Calculated properties

K2SnNbO6 in Fm-3m
functional: DFT (LDA)
cell volume: 506.3 Å³
number of formula units Z: 4
volume per atom: 12.66 Å³

AgCdSb in F-43m
functional: DFT-PBE
cell volume: 299.1 Å³
number of atoms in the cell: 12

Zn2SSe in R3m
functional: DFT (LDA)
conventional cell volume (hexagonal axes): 242.7 Å³
number of formula units Z: 3
volume per atom: 20.23 Å³

Zn2Ga2N2SO in Pm
functional: vdW-DF-cx
unit cell volume (Z = 1): 109.2 Å³
volume per atom: 13.65 Å³

CuSb in P21/m
functional: DFT-r2SCAN
unit cell volume (Z = 2): 74.73 Å³
volume per atom: 18.68 Å³

ZnGeN2 in R3m
functional: vdW-DF-cx
unit cell volume (hexagonal axes, 12 atoms): 138.8 Å³
volume per atom: 11.57 Å³

Si2GeC in P-4m2
functional: PET-OMat-S (machine-learned potential)
unit-cell volume (4 atoms): 61.38 Å³

Re3Pt12Cu in P4/mmm
functional: DFT-PBEsol
cell volume (Z = 1): 234.7 Å³